First-principles data

Li4CoNi2CuSn4 (P21/m) was studied in r²SCAN, where its cell volume V equals 376.1 Å³ and its number of formula units Z equals 2.

ordered KNa0.5Li0.5Te (P-4m2) was studied in PET-OMat-S (machine-learned potential), where its volume of the conventional unit cell equals 200.1 Å³ and its number of atoms in the cell equals 6.

Within HSEsol, Mg20BeSe21 (P1) is found to have a unit cell volume (42 atoms) of 1065 Å³.

Within MACE-MPA-0 (machine-learned potential), Sc3GaBAlN6 (Cm) is found to have a volume of the conventional unit cell (24 atoms) of 281.8 Å³.

CaPtTe (I41md) was studied in HSE06, where its unit-cell volume (Z = 4) equals 300.2 Å³.

Within PET-MAD-S 1.6+D3(BJ) (machine-learned potential), Hg3SeTe2 (I-4m2) is found to have a conventional cell volume (Z = 2) of 395.3 Å³.

Within PBEsol, Ge5Si (I-4m2) is found to have a unit cell volume of 267.1 Å³, a number of formula units Z of 2 and a volume per atom of 22.26 Å³.

Within r²SCAN, Th3Te (Cmcm) is found to have a cell volume of 500.0 Å³ and a number of atoms in the cell of 16.

Ag8Ga2Sb (C2/m) was studied in r²SCAN, where its volume of the unit cell (Z = 2) equals 392.3 Å³.

Within PBEsol, CaH2 (P42/mnm) is found to have a volume of the conventional unit cell (6 atoms) of 91.26 Å³ and a volume per atom of 15.21 Å³.

tetragonal GdSi2 was studied in r²SCAN, where its unit cell volume (Z = 4) equals 233.2 Å³ and its volume per atom equals 19.43 Å³.

K4Pd2H6BrCl (Imm2) was studied in HSE06, where its cell volume equals 556.9 Å³, its number of formula units Z equals 2 and its volume per atom equals 19.89 Å³.

Within r²SCAN, CaReN3 (R3c) is found to have a unit cell volume (hexagonal axes, Z = 6) of 364.8 Å³ and a volume per atom of 12.16 Å³.

Ba6NiCu (P-31c) was studied in PET-OMat-S (machine-learned potential), where its volume of the unit cell equals 797.2 Å³ and its number of formula units Z equals 2.

K6GaBAs4 (C2) was studied in HSE06, where its conventional cell volume equals 840.4 Å³ and its number of atoms in the cell equals 24.

Within r²SCAN, Sc6Fe2Au (Immm) is found to have a unit cell volume of 719.3 Å³ and a number of formula units Z of 4.

Within r²SCAN, CuInSnTe3Se (P1) is found to have a volume of the unit cell of 221.6 Å³ and a number of atoms in the cell of 7.

Li2AcBS4 (I-42m) was studied in r2SCAN+D3(BJ)-ATM, where its unit cell volume equals 298.5 Å³ and its number of atoms in the cell equals 16.

CuInSe2 (I-42m) was studied in r²SCAN, where its unit cell volume equals 425.9 Å³ and its number of atoms in the cell equals 16.

Within r2SCAN+U+rVV10, MnGa2I6Cl2 (C2/m) is found to have a unit cell volume (22 atoms) of 799.0 Å³ and a volume per atom of 36.32 Å³.

Within BEEF-vdW, Sr2CaPbTe4 (P2/m) is found to have a conventional cell volume of 296.8 Å³, a number of atoms in the cell of 8 and a volume per atom of 37.10 Å³.

BaAuGe3 (I4mm) was studied in PBEsol, where its unit-cell volume equals 220.6 Å³, its number of formula units Z equals 2 and its volume per atom equals 22.06 Å³.

VW3O6 (Pc) was studied in r2SCAN+U, where its unit-cell volume equals 228.4 Å³ and its number of formula units Z equals 2.

Within r²SCAN, MnRu4Al3 (Pmmm) is found to have a cell volume of 106.2 Å³, a number of formula units Z of 1 and a volume per atom of 13.27 Å³.

Within HSE06, Ni4Co8PdPt3 (P3m1) is found to have a volume of the conventional unit cell (Z = 1) of 206.7 Å³.

CsSbSe2 (R-3m) was studied in r2SCAN+rVV10, where its volume of the unit cell (hexagonal axes) equals 386.2 Å³ and its number of formula units Z equals 3.

Within r²SCAN, BeCdHg4Zn2Te8 (Cm) is found to have a volume of the conventional unit cell of 1023 Å³ and a number of formula units Z of 2.

TiVMoCo (Imm2) was studied in r²SCAN, where its cell volume V equals 107.8 Å³ and its number of formula units Z equals 2.

GaAlSb2 (P3m1) was studied in PET-OMAD-S (machine-learned potential), where its conventional cell volume equals 345.8 Å³ and its number of formula units Z equals 3.

Within r²SCAN, RbVI6 (C2/m) (remark: doubtful: it relaxed to a cell whose proportions differ from the given one's by over 8%) is found to have a unit cell volume of 680.9 Å³, a number of formula units Z of 2 and a volume per atom of 42.56 Å³.

Hg2AtBr3 (Cm) was studied in r2SCAN+D3(BJ), where its conventional cell volume (Z = 4) equals 842.1 Å³.

NbZrTi2O8 (I-4m2) was studied in MACE-MPA-0 (machine-learned potential), where its volume of the conventional unit cell (Z = 2) equals 296.0 Å³.